Simulation summary

NaScSeS (R3m) was studied in r²SCAN, where its nearest-neighbour Sc–S distance equals 2.62 Å, its nearest-neighbour Sc–Se distance equals 2.71 Å and its nearest-neighbour Na–S distance equals 2.88 Å.

Within r²SCAN, GaSbO4 (P21/c) is found to have a nearest-neighbour Sb–O distance of 1.96 Å and a nearest-neighbour Ga–O distance of 1.97 Å.

Within r2SCAN+U, Na6NiF8 (Fm-3m, cubic) is found to have a nearest-neighbour Ni–F distance of 2.02 Å and a nearest-neighbour Na–F distance of 2.29 Å.

Ba8MgAg2 (Cm, monoclinic) was studied in r²SCAN, where its nearest-neighbour Ba–Ag distance equals 3.45 Å and its nearest-neighbour Ba–Mg distance equals 3.86 Å.

Within r2SCAN+rVV10, Cs2TlGe2I7 (C2/m, monoclinic) is found to have a nearest-neighbour Ge–I distance of 2.82 Å, a nearest-neighbour Cs–I distance of 3.80 Å and a nearest-neighbour Tl–I distance of 4.01 Å.

Within r2SCAN+U, LaCe(AsO4)2 (I-4m2, tetragonal) is found to have a nearest-neighbour As–O distance of 1.69 Å, a nearest-neighbour Ce–O distance of 2.44 Å and a nearest-neighbour La–O distance of 2.45 Å.

Within r²SCAN, SrAl2O4 (Pnma, orthorhombic) is found to have a nearest-neighbour Al–O distance of 1.90 Å and a nearest-neighbour Sr–O distance of 2.43 Å.

Within r²SCAN, MoIr (P4/mmm, tetragonal) is found to have a nearest-neighbour spacing d(Ir–Ir) of 2.75 Å and a nearest-neighbour spacing d(Mo–Mo) of 2.75 Å.

Pd2Pt3Sb2 (C2/m) was studied in r²SCAN, where its nearest-neighbour Pt–Sb distance equals 2.66 Å, its nearest-neighbour Pd–Sb distance equals 2.68 Å and its nearest-neighbour spacing d(Pt–Pt) equals 2.68 Å.

Ce2PuO4Te (P4/mmm) was studied in r2SCAN+U, where its nearest-neighbour Ce–O distance equals 2.31 Å, its nearest-neighbour Pu–O distance equals 2.41 Å and its nearest-neighbour Ce–Te distance equals 3.50 Å.

Within r²SCAN, Ba2CuSi (Amm2, orthorhombic) is found to have a nearest-neighbour Cu–Si distance of 2.30 Å, a nearest-neighbour Ba–Cu distance of 3.29 Å and a nearest-neighbour Ba–Si distance of 3.29 Å.

Within r²SCAN, TlTcF6 (R-3m, rhombohedral) is found to have a nearest-neighbour Tc–F distance of 1.88 Å and a nearest-neighbour Tl–F distance of 2.93 Å.

SrCuAs (P63/mmc, hexagonal) was studied in r²SCAN, where its nearest-neighbour Cu–As distance equals 2.45 Å and its nearest-neighbour Sr–Cu distance equals 3.26 Å.

C12H32Er2O22 (P-1, triclinic) was studied in r2SCAN+rVV10, where its nearest-neighbour H–O distance equals 0.97 Å, its nearest-neighbour H–C distance equals 1.09 Å, its nearest-neighbour C–O distance equals 1.25 Å and its nearest-neighbour Er–O distance equals 2.26 Å.

NaLi2AsO4 (Pmn21, orthorhombic) was studied in r²SCAN, where its nearest-neighbour As–O distance equals 1.69 Å, its nearest-neighbour Li–O distance equals 1.95 Å and its nearest-neighbour Na–O distance equals 2.26 Å.

Sn3TeS8 (R-3m, rhombohedral) was studied in r2SCAN+rVV10, where its nearest-neighbour Sn–S distance equals 2.58 Å and its nearest-neighbour Te–S distance equals 2.66 Å.

K2AgSb (Cmcm, orthorhombic) was studied in r2SCAN+rVV10, where its nearest-neighbour Ag–Sb distance equals 2.70 Å and its nearest-neighbour K–Sb distance equals 3.55 Å.

Within r²SCAN, YRh2Zn3 (P6/mmm) is found to have a nearest-neighbour Rh–Zn distance of 2.57 Å and a nearest-neighbour Y–Rh distance of 3.03 Å.

Ba8MgAu4 (C2/m, monoclinic) was studied in r²SCAN, where its nearest-neighbour spacing d(Au–Au) equals 3.20 Å, its nearest-neighbour Ba–Au distance equals 3.25 Å and its nearest-neighbour Ba–Mg distance equals 3.89 Å.

Within r²SCAN, Hf2TiRu (P4/mmm, tetragonal) is found to have a nearest-neighbour Hf–Ru distance of 2.81 Å and a nearest-neighbour Hf–Ti distance of 2.97 Å.

YNiRh4Ga2 (P4/mmm) was studied in r²SCAN, where its nearest-neighbour Ni–Rh distance equals 2.58 Å, its nearest-neighbour Rh–Ga distance equals 2.58 Å and its nearest-neighbour Y–Rh distance equals 2.77 Å.

Ti2FeIr2CuGa2 (P-4m2) was studied in r²SCAN, where its nearest-neighbour Ti–Fe distance equals 2.60 Å, its nearest-neighbour Ti–Ir distance equals 2.60 Å, its nearest-neighbour Fe–Ga distance equals 2.61 Å, its nearest-neighbour Ir–Ga distance equals 2.61 Å and its nearest-neighbour Cu–Ga distance equals 2.62 Å.

Within r²SCAN, Ba8RhPt2Au (P2/m, monoclinic) is found to have a nearest-neighbour Ba–Rh distance of 3.08 Å, a nearest-neighbour Ba–Pt distance of 3.12 Å and a nearest-neighbour Ba–Au distance of 3.26 Å.

C6H9KO8 (P21, monoclinic) was studied in r2SCAN+rVV10, where its nearest-neighbour H–O distance equals 0.98 Å, its nearest-neighbour H–C distance equals 1.09 Å, its nearest-neighbour C–O distance equals 1.23 Å and its nearest-neighbour K–O distance equals 2.72 Å.